Calculated properties

crystal & symmetry & case & theory & remark & result \\
\hline
ZnSe & - & Se-on-Zn antisite defect ($\mathrm{Se_{Zn}}$) & DD-RSH-CAM & - & transition level above valence band (-1/-2) 2.34 eV; transition level below conduction band (-1/-2) 0.71 eV \\
X1 phase Y$_2$SiO$_5$ & - & N substituting for O ($\mathrm{N_{O}}$), Wyckoff 4e, x = 0.29, y = 0.07, z = 0.34 & r2SCAN with HSE06 band edges & - & transition level above valence band (+3/+2) 1.22 eV; transition level below conduction band (+3/+2) 5.30 eV; transition level above valence band (0/-1) 2.21 eV; transition level below conduction band (0/-1) 4.31 eV \\
Ag$_3$K$_3$As$_2$ & R$\bar{3}$m, #166 & Ge substituting for As ($\mathrm{Ge_{As}}$) & HSE & - & transition level above valence band (+1/0) 0.13 eV; transition level below conduction band (+1/0) 1.51 eV; transition level above valence band (0/-1) 0.78 eV; transition level below conduction band (0/-1) 0.86 eV \\
Li$_2$CN$_2$ & I4/mmm, #139 & Ca substituting for Li ($\mathrm{Ca_{Li}}$) & r2SCAN with HSE06 band edges & - & transition level above valence band (+1/0) 4.06 eV; transition level below conduction band (+1/0) 0.83 eV; transition level above valence band (0/-1) 4.34 eV; transition level below conduction band (0/-1) 0.56 eV \\
4H-SiC & - & Mo substituting for C ($\mathrm{Mo_{C}}$), 2b position, fractional coordinates 1/3, 2/3, 0.44 & DD-RSH-CAM & further charges may be stable & transition level above valence band (+3/+2) 0.57 eV; transition level below conduction band (+3/+2) 2.78 eV; transition level above valence band (+2/+1) 1.38 eV; transition level below conduction band (+2/+1) 1.98 eV; transition level above valence band (+1/0) 1.87 eV; transition level below conduction band (+1/0) 1.49 eV \\
Mg3WN4 & Pmn21 & N on W's site & HSE & - & transition level above valence band (+3/+2) 0.99 eV; transition level below conduction band (+3/+2) 3.83 eV; transition level above valence band (0/-1) 2.63 eV; transition level below conduction band (0/-1) 2.19 eV \\
Ba$_3$Sb$_2$S$_7$ & C2/c, #15 & vacancy on the Ba sublattice ($\mathrm{V_{Ba}}$), frac. coords [0.13, 0.26, 0.44], Wyckoff symbol 8f & r2SCAN+rVV10 with HSE06 band edges & further charges may be stable & transition level above valence band (0/-2) 1.17 eV; transition level below conduction band (0/-2) 1.61 eV \\
amorphous Hf2Si2O5N2 & - & Hf on Si's site, mean over sites & HSE & this method failed its lab check in oxides; a learned potential made the glass; the carrier often lies away from the defect & transition level above valence band (+1/0) 0.66 eV; transition level below conduction band (+1/0) 3.72 eV; transition level above valence band (0/-1) 3.82 eV; transition level below conduction band (0/-1) 0.57 eV \\
Ca$_2$Ge$_3$O$_8$ & C2/m, #12 & Al substituting for Ge ($\mathrm{Al_{Ge}}$), 4h site at (0, 0.26, 0.5) & HSE & further charges may be stable & transition level above valence band (0/-1) 1.04 eV; transition level below conduction band (0/-1) 4.02 eV \\
MgCaSi & Pnma, #62 & vacancy on the Si sublattice ($\mathrm{V_{Si}}$) & r2SCAN with HSE06 band edges & further charges may be stable & transition level above valence band (+2/+1) 0.24 eV; transition level below conduction band (+2/+1) 0.05 eV; transition level above valence band (+1/0) 0.28 eV; transition level below conduction band (+1/0) 0.01 eV \\
β-Ga$_2$O$_3$ & - & complex of C substituting for O and an interstitial Li atom ($\mathrm{C_{O}}$–$\mathrm{Li_{i}}$) & PBE0 & C_O–Li_i(+5) may not be converged; the host may rearrange around C_O–Li_i(+4); the host may rearrange around C_O–Li_i(+5) & transition level above valence band (+5/+4) 2.15 eV \\
C$_{10}$Cl$_8$ & P2$_1$/c, #14 & Se substituting for Cl ($\mathrm{Se_{Cl}}$), Wyckoff 4e, x = 0.47, y = 0.5, z = 0.16 & r2SCAN+rVV10 with HSE06 band edges & - & transition level above valence band (0/-1) 1.76 eV; transition level below conduction band (0/-1) 1.15 eV \\
Sc–O glass (40 at.% Sc and 60 at.% O) & - & interstitial C atom ($\mathrm{C_{i}}$), averaged over sites & HSE & this method failed its lab check; a learned potential made the glass & transition level above valence band (0/-1) 3.46 eV; transition level below conduction band (0/-1) 2.02 eV; transition level above valence band (-1/-2) 3.74 eV; transition level below conduction band (-1/-2) 1.74 eV; transition level above valence band (-2/-3) 4.50 eV; transition level below conduction band (-2/-3) 0.98 eV \\
GaBaF$_5$ & P2$_1$2$_1$2$_1$, #19 & Sn substituting for Ga ($\mathrm{Sn_{Ga}}$) & r2SCAN with HSE06 band edges & - & transition level above valence band (+1/-1) 5.75 eV; transition level below conduction band (+1/-1) 2.79 eV \\
monoclinic HfO$_2$ & - & complex of an interstitial H atom and an O interstitial ($\mathrm{H_{i}}$–$\mathrm{O_{i}}$) & r²SCAN & - & transition level above valence band (+1/-1) 1.25 eV; transition level above valence band (-1/-3) 3.83 eV \\
Zn$_2$HgS$_3$ & Fdd2, #43 & F substituting for S ($\mathrm{F_{S}}$), Wyckoff site 16b, x = 0.02, y = 0.42, z = 0.62 & HSE & - & transition level above valence band (+1/-1) 1.67 eV; transition level below conduction band (+1/-1) 0.43 eV \\
MoSrN$_3$ & P1, #1 & vacancy on the Mo sublattice ($\mathrm{V_{Mo}}$), Wyckoff position 1a (0.48, 0.51, 0.98) & HSE & further charges may be stable & transition level above valence band (+3/+2) 0.55 eV; transition level below conduction band (+3/+2) 0.88 eV; transition level above valence band (+2/+1) 1.05 eV; transition level below conduction band (+2/+1) 0.37 eV \\
beta-Si$_3$N$_4$ & - & complex of Hf substituting for Si and a Si-on-N antisite defect ($\mathrm{Hf_{Si}}$–$\mathrm{Si_{N}}$) & r²SCAN & - & transition level above valence band (+1/0) 2.42 eV; transition level above valence band (0/-1) 2.81 eV; transition level above valence band (-1/-2) 3.98 eV \\
rh-In$_2$O$_3$ & - & Zr substituting for In ($\mathrm{Zr_{In}}$) & r2SCAN with HSE06 band edges & Its formation energy is below zero at every Fermi level, so either the crystal takes up this defect in bulk, or a competing phase that would limit it isn't listed & transition level above valence band (+1/0) 2.72 eV; transition level below conduction band (+1/0) 0.02 eV \\
Mg2Cd3Se5 & I-4m2 & Se vacancy, site 2c at 0 0.5 0.25 & DD-RSH-CAM & - & transition level above valence band (+2/0) 1.79 eV; transition level below conduction band (+2/0) 1.13 eV \\
NaSmSe2 & R-3m & Na on Sm's site & r2SCAN+rVV10 with HSE06 band edges & further charges may be stable; 4f levels left out & transition level above valence band (-1/-2) 0.63 eV; transition level below conduction band (-1/-2) 1.91 eV \\
ordered Mg$_{0.25}$Cd$_{0.75}$O & Pmmm, #47 & Li substituting for Mg ($\mathrm{Li_{Mg}}$) & HSE & further charges may be stable & transition level above valence band (+1/-1) 0.03 eV; transition level below conduction band (+1/-1) 1.25 eV \\
Si$_2$N$_2$O & Cmc2$_1$, #36 & complex of a vacancy on the O sublattice and an interstitial H atom ($\mathrm{V_{O}}$–$\mathrm{H_{i}}$) & r²SCAN & v_O–H_i(+3) is lower with its parts further apart; the atom fills the vacancy & transition level above valence band (+3/+1) -0.70 eV \\
corundum-type Nb$_2$Mg$_4$O$_9$ & - & vacancy on the Mg sublattice ($\mathrm{V_{Mg}}$), 4d site at (1/3, 2/3, 0.02) & HSE & - & transition level above valence band (+2/+1) 0.74 eV; transition level below conduction band (+2/+1) 4.53 eV \\